Calculated properties

Rb2MgGeCl6 (space group Fm-3m) | r2SCAN+rVV10 | conduction-band density-of-states effective mass 1.2 m₀ | effective DOS Nc (T = 300 K) 3.1e+19 per cm³ | splitting between the lowest and second-lowest conduction bands 1.37 eV | effective hole mass 1.5 m₀ | DOS effective mass m*_DOS (holes) 7.2 m₀ | effective density of states in the valence band at 300 K 4.8e+20 per cm³
orthorhombic CrH2C4PO4 (space group Cmce) | r2SCAN+rVV10 | conduction-band density-of-states effective mass 12 m₀ | effective DOS Nc (T = 300 K) 1.1e+21 per cm³ | splitting between the lowest and second-lowest conduction bands 0.00 eV | effective hole mass 8.0 m₀ | DOS effective mass m*_DOS (holes) 8.4 m₀ | effective density of states in the valence band at 300 K 6.1e+20 per cm³
K2BeSnCl6 (space group R3) | r2SCAN+rVV10 | conduction-band density-of-states effective mass 3.2 m₀ | effective DOS Nc (T = 300 K) 1.4e+20 per cm³ | splitting between the lowest and second-lowest conduction bands 0.22 eV | effective hole mass 7.6 m₀ | DOS effective mass m*_DOS (holes) 14 m₀ | effective density of states in the valence band at 300 K 1.2e+21 per cm³
CaRhF5 (space group C2/c) | r²SCAN | conduction-band density-of-states effective mass 5.5 m₀ | effective DOS Nc (T = 300 K) 3.3e+20 per cm³ | splitting between the lowest and second-lowest conduction bands 1.15 eV | effective hole mass 6.2 m₀ | DOS effective mass m*_DOS (holes) 8.7 m₀ | effective density of states in the valence band at 300 K 6.5e+20 per cm³
KZnP3O9 (space group R3) | r²SCAN | conduction-band density-of-states effective mass 0.53 m₀ | effective DOS Nc (T = 300 K) 9.7e+18 per cm³ | splitting between the lowest and second-lowest conduction bands 2.68 eV | effective hole mass 18 m₀ | DOS effective mass m*_DOS (holes) 18 m₀ | effective density of states in the valence band at 300 K 2e+21 per cm³
Ba2AsF7 (space group C2/c) | r²SCAN | conduction-band density-of-states effective mass 6.1 m₀ | effective DOS Nc (T = 300 K) 3.8e+20 per cm³ | splitting between the lowest and second-lowest conduction bands 0.10 eV | effective hole mass 11 m₀ | DOS effective mass m*_DOS (holes) 11 m₀ | effective density of states in the valence band at 300 K 9.1e+20 per cm³
triclinic C12H16O5 (space group P-1) | r2SCAN+rVV10 | conduction-band density-of-states effective mass 5.4 m₀ | effective DOS Nc (T = 300 K) 3.1e+20 per cm³ | splitting between the lowest and second-lowest conduction bands 0.00 eV | effective hole mass 2.6 m₀ | DOS effective mass m*_DOS (holes) 5.4 m₀ | effective density of states in the valence band at 300 K 3.2e+20 per cm³
tetragonal Nb4Co5Sb5 (niobium cobalt antimonide) (space group I-4) | r²SCAN | conduction-band density-of-states effective mass 4.8 m₀ | effective DOS Nc (T = 300 K) 2.6e+20 per cm³ | splitting between the lowest and second-lowest conduction bands 0.01 eV | effective hole mass 2.9 m₀ | DOS effective mass m*_DOS (holes) 8.0 m₀ | effective density of states in the valence band at 300 K 5.7e+20 per cm³
rhombohedral Ba2La2NiTe2O12 (space group R-3) | r2SCAN+U | conduction-band density-of-states effective mass 2.6 m₀ | effective DOS Nc (T = 300 K) 1.1e+20 per cm³ | splitting between the lowest CB and the next like-spin CB 0.13 eV | effective hole mass 5.4 m₀ | DOS effective mass m*_DOS (holes) 5.3 m₀ | effective density of states in the valence band at 300 K 3.1e+20 per cm³
Cs2Pb(OH)6 (space group R-3) | r²SCAN | conduction-band density-of-states effective mass 0.57 m₀ | effective DOS Nc (T = 300 K) 1.1e+19 per cm³ | splitting between the lowest and second-lowest conduction bands 3.89 eV | effective hole mass 6.3 m₀ | DOS effective mass m*_DOS (holes) 12 m₀ | effective density of states in the valence band at 300 K 1.1e+21 per cm³
monoclinic Cs5Tc2N6 (cesium technetium nitride) (space group C2/c) | r2SCAN+rVV10 | conduction-band density-of-states effective mass 10 m₀ | effective DOS Nc (T = 300 K) 8.4e+20 per cm³ | splitting between the lowest CB and the next like-spin CB 0.00 eV | effective hole mass 42 m₀ | DOS effective mass m*_DOS (holes) 10 m₀ | effective density of states in the valence band at 300 K 8.4e+20 per cm³
trigonal K2Zr(PO4)2 (space group P-3) | r²SCAN | conduction-band density-of-states effective mass 16 m₀ | effective DOS Nc (T = 300 K) 1.5e+21 per cm³ | splitting between the lowest and second-lowest conduction bands 0.01 eV | effective hole mass 11 m₀ | DOS effective mass m*_DOS (holes) 20 m₀ | effective density of states in the valence band at 300 K 2.3e+21 per cm³
monoclinic Li2CoSnS4 (lithium cobalt tin sulfide) (space group Pc) | r²SCAN | conduction-band density-of-states effective mass 2.8 m₀ | effective DOS Nc (T = 300 K) 1.2e+20 per cm³ | splitting between the lowest CB and the next like-spin CB 0.10 eV | effective hole mass 7.2 m₀ | DOS effective mass m*_DOS (holes) 5.7 m₀ | effective density of states in the valence band at 300 K 3.4e+20 per cm³
rhombohedral Sr3Ga2(SeO3)6 (space group R-3c) | r²SCAN | conduction-band density-of-states effective mass 2.5 m₀ | effective DOS Nc (T = 300 K) 1e+20 per cm³ | splitting between the lowest and second-lowest conduction bands 0.00 eV | effective hole mass 17 m₀ | DOS effective mass m*_DOS (holes) 14 m₀ | effective density of states in the valence band at 300 K 1.3e+21 per cm³
triclinic Ho2CuGe4O12 (space group P-1) | r²SCAN | conduction-band density-of-states effective mass 7.2 m₀ | effective DOS Nc (T = 300 K) 4.9e+20 per cm³ | splitting between the lowest CB and the next like-spin CB 1.45 eV | E_CBM(opposite spin) − E_CBM 1.41 eV | effective hole mass 3.6 m₀ | DOS effective mass m*_DOS (holes) 4.0 m₀
monoclinic SrY2IrO6 (strontium yttrium iridium oxide) (space group P21/c) | r²SCAN | conduction-band density-of-states effective mass 11 m₀ | effective DOS Nc (T = 300 K) 8.7e+20 per cm³ | splitting between the lowest CB and the next like-spin CB 0.00 eV | effective hole mass 10 m₀ | DOS effective mass m*_DOS (holes) 8.3 m₀ | effective density of states in the valence band at 300 K 6e+20 per cm³
AuTiS2 (space group P63/mmc) | r²SCAN | conduction-band density-of-states effective mass 5.1 m₀ | effective DOS Nc (T = 300 K) 2.9e+20 per cm³ | splitting between the lowest CB and the next like-spin CB 0.66 eV | effective hole mass 0.71 m₀ | DOS effective mass m*_DOS (holes) 1.7 m₀ | effective density of states in the valence band at 300 K 5.4e+19 per cm³
orthorhombic MnUSe3 (manganese uranium selenide) (space group Cmcm) | r²SCAN | conduction-band density-of-states effective mass 7.5 m₀ | effective DOS Nc (T = 300 K) 5.2e+20 per cm³ | splitting between the lowest CB and the next like-spin CB 0.16 eV | effective hole mass 0.95 m₀ | DOS effective mass m*_DOS (holes) 1.0 m₀ | effective density of states in the valence band at 300 K 2.5e+19 per cm³
tetragonal La2PdO2 (lanthanum palladium oxide) (space group I4/mmm) | r²SCAN | conduction-band density-of-states effective mass 2.8 m₀ | effective DOS Nc (T = 300 K) 1.2e+20 per cm³ | splitting between the lowest and second-lowest conduction bands 0.00 eV | effective hole mass 0.23 m₀ | DOS effective mass m*_DOS (holes) 0.97 m₀ | effective density of states in the valence band at 300 K 2.4e+19 per cm³
rhombohedral LuB6O9(OH)3 (space group R3c) | r²SCAN | conduction-band density-of-states effective mass 0.70 m₀ | effective DOS Nc (T = 300 K) 1.5e+19 per cm³ | splitting between the lowest and second-lowest conduction bands 1.01 eV | effective hole mass 9.7 m₀ | DOS effective mass m*_DOS (holes) 15 m₀ | effective density of states in the valence band at 300 K 1.4e+21 per cm³
monoclinic LiAg(NO3)2 (space group C2/c) | r²SCAN | conduction-band density-of-states effective mass 2.4 m₀ | effective DOS Nc (T = 300 K) 9.3e+19 per cm³ | splitting between the lowest and second-lowest conduction bands 0.70 eV | effective hole mass 8.2 m₀ | DOS effective mass m*_DOS (holes) 9.2 m₀ | effective density of states in the valence band at 300 K 7e+20 per cm³
RbEuP4O12 (space group P21/c) | r²SCAN | conduction-band density-of-states effective mass 18 m₀ | effective DOS Nc (T = 300 K) 1.9e+21 per cm³ | splitting between the lowest CB and the next like-spin CB 0.00 eV | E_CBM(opposite spin) − E_CBM 3.79 eV | effective hole mass 37 m₀ | DOS effective mass m*_DOS (holes) 9.9 m₀
monoclinic Rb2Li2P2Se6 (space group C2/m) | r2SCAN+rVV10 | conduction-band density-of-states effective mass 1.4 m₀ | effective DOS Nc (T = 300 K) 4e+19 per cm³ | splitting between the lowest and second-lowest conduction bands 0.35 eV | effective hole mass 0.99 m₀ | DOS effective mass m*_DOS (holes) 1.3 m₀ | effective density of states in the valence band at 300 K 3.5e+19 per cm³
tetragonal Ti2Pt2AlSb (titanium platinum aluminum antimonide) (space group I-42d) | r²SCAN | conduction-band density-of-states effective mass 1.2 m₀ | effective DOS Nc (T = 300 K) 3.4e+19 per cm³ | splitting between the lowest and second-lowest conduction bands 0.00 eV | effective hole mass 2.4 m₀ | DOS effective mass m*_DOS (holes) 9.4 m₀ | effective density of states in the valence band at 300 K 7.3e+20 per cm³